Computed values

r²SCAN gives TiNb3O6 in #148 a mass per unit volume of 5.37 g/cm^3, an E_hull (compound itself excluded from the hull) of -53 meV per atom and a cohesive energy Ec of 6.87 eV/atom.

r²SCAN predicts that HfPdSn in #63 has a mass per unit volume of 11.82 g/cm^3, a ⟨dNN⟩ of 2.798 Å, a cell parameter a of 4.668 Å, a cell length b of 8.087 Å, a unit-cell edge length c of 6.007 Å and a mean distance between the tin site and the 9 closest atoms of 2.937 Å.

r²SCAN gives Rb2K2O(NO2)2 in #71 a mass per unit volume of 2.61 g/cm^3.

r²SCAN gives sodium yttrium oxide in #15 a mass per unit volume of 4.40 g/cm^3, an E_hull (compound itself excluded from the hull) of -124 meV per atom and a cohesive energy Ec of 5.77 eV/atom.

r2SCAN+rVV10 predicts that Cu2ZnSnO4 in #4 has a mass per unit volume of 6.34 g/cm^3, an E_hull (compound itself excluded from the hull) of 68 meV per atom and a cohesive energy Ec of 4.38 eV/atom.

r²SCAN gives ZrNb2 in #63 a mass per unit volume of 7.803 g/cm^3, a ⟨dNN⟩ of 2.744 Å, a cell parameter a of 3.406 Å, a cell length b of 13.84 Å, a unit-cell edge length c of 5.002 Å and a mean distance between the zirconium site and the 14 closest atoms of 3.169 Å.

r²SCAN gives In4SiC4 in P63mc a mass per unit volume of 6.324 g/cm^3, a ⟨dNN⟩ of 2.116 Å, a cell parameter a of 3.601 Å, a unit-cell edge length c of 25.04 Å and a mean first-shell distance ⟨R⟩ for the In site of 2.296 Å.

r²SCAN predicts that Ag3HfF8 in #221 has a mass per unit volume of 6.75 g/cm^3.

r2SCAN+rVV10 predicts that amorphous Ta60Al24Ge16 oxide (remark: a learned potential made the glass) has a mass density ρm of 6.343 g/cm^3, a modulus of elasticity in tension of 96.671 GPa, an average cation coordination of 5.156, an avg. bond length of 1.899 Å and an energy of formation from the elements of -2.861 eV/atom.

r²SCAN predicts that Ba2AgCuAs2 in #187 has a mass per unit volume of 6.195 g/cm^3, a ⟨dNN⟩ of 2.879 Å, a cell parameter a of 4.501 Å, a unit-cell edge length c of 9.104 Å and a mean distance between the barium site and the 12 closest atoms of 3.454 Å.

r2SCAN+rVV10 gives La16As2O16Te3Se2 in Immm a mass per unit volume of 6.16 g/cm^3 and a cohesive energy Ec of 6.68 eV/atom.

optB86b-vdW predicts that Sb15IF48 in #8 (non-spin-polarized) has a mass per unit volume of 4.67 g/cm^3.